Simulation summary

formula	symmetry	functional	result
Ga3Ir4NiLa2	P-4m2	r²SCAN	unit cell volume 184.7 Å³; number of formula units Z 1; volume per atom 18.47 Å³
copper germanium selenide	Cmc2_1	DFT-LDA	conventional cell volume 497.2 Å³; number of atoms in the cell 24
Ni9Mn3Pd2Fe	Imm2	GGA-PBEsol	volume of the conventional unit cell 344.4 Å³; number of atoms in the cell 30
Ti4Co2AlGa5	I4mm	PET-OMat-S (machine-learned potential)	unit cell volume (24 atoms) 349.0 Å³
Cd3Nb(H2PO3)8·4H2O	P1	r2SCAN+rVV10	volume of the conventional unit cell (Z = 1) 644.5 Å³
spinel zinc orthosilicate	-	r2SCAN+D3(BJ)-ATM	unit cell volume (56 atoms) 536.8 Å³
NiPdSi2	P4mm	RPBE	unit cell volume (Z = 1) 53.79 Å³; volume per atom 13.45 Å³
TaTlBa2O6	Fm-3m	PET-OMat-S (machine-learned potential)	volume of the conventional unit cell 619.5 Å³; number of formula units Z 4
SrLi2Se2	P-3m1	PET-MAD-S 1.6 (machine-learned potential)	volume of the conventional unit cell (Z = 1) 116.2 Å³; volume per atom 23.24 Å³
LiScPt	P21/m	r2SCAN+SOC	volume of the unit cell 101.3 Å³; number of formula units Z 2
Al9NiTi2	P-1	r²SCAN	volume of the conventional unit cell (Z = 1) 183.3 Å³
TaBa2S2Se2	I4/mmm	PET-OMat-S (machine-learned potential)	cell volume (14 atoms) 387.6 Å³
silver tetrathioarsenate	Pmn2_1	r²SCAN	unit cell volume 361.5 Å³; number of atoms in the cell 16
Sr2YSbO6	P21/c	r²SCAN	cell volume V (Z = 2) 281.2 Å³
Pt4GeSi	P-6m2	GGA-PBE	unit-cell volume 93.56 Å³; number of atoms in the cell 6
NpYSb2	P4/mmm	MS1	unit cell volume 118.0 Å³; number of formula units Z 1
RhMg3Y	P2_1/m	r²SCAN	unit-cell volume 218.3 Å³; number of atoms in the cell 10
Cs2Cd2OSe2	C2/m	r2SCAN+D3(BJ)	unit cell volume 405.0 Å³; number of formula units Z 2; volume per atom 28.93 Å³
NiPdIrFe	Pmmm	GGA-PBE	unit cell volume (Z = 1) 53.46 Å³
BiBrCl2	Pnma	r2SCAN+D4	volume of the unit cell 458.7 Å³; number of formula units Z 4
Ag2CdSiTe4	I-42m	r²SCAN	volume of the conventional unit cell 505.1 Å³; number of formula units Z 2
Sc2SmO4Cl	P4/mmm	r²SCAN	volume of the unit cell (8 atoms) 123.1 Å³
HgGaSe	P-6m2	DFT-LDA	unit cell volume (6 atoms) 146.2 Å³
IrSn3F3	R-3c	r2SCAN+rVV10	volume of the unit cell (hexagonal axes, Z = 6) 790.0 Å³; volume per atom 18.81 Å³
monoclinic gadolinium molybdate	-	r2SCAN+U+rVV10	conventional cell volume (Z = 4) 919.4 Å³; volume per atom 13.52 Å³
Ga4InN3Sb2	Imm2	r²SCAN	volume of the unit cell (Z = 2) 376.9 Å³; volume per atom 18.84 Å³
Fe5SiB2	I4/mcm	r²SCAN	conventional cell volume (Z = 4) 315.8 Å³
ThCr2Si2-type Pd2BaAs2	I4/mmm	LAK	unit cell volume (10 atoms) 223.7 Å³
Sr2Se3	P-1	rMS-RPBEl	unit cell volume 157.3 Å³; number of formula units Z 1
palladous chloride	Imma	r2SCAN+rVV10	unit-cell volume (36 atoms) 799.9 Å³
Ni4Mo	R-3m	EAM (force field)	unit cell volume (hexagonal axes, Z = 3) 181.5 Å³
β-cobalt monoaluminide	-	r²SCAN	conventional cell volume 22.76 Å³; number of atoms in the cell 2; volume per atom 11.38 Å³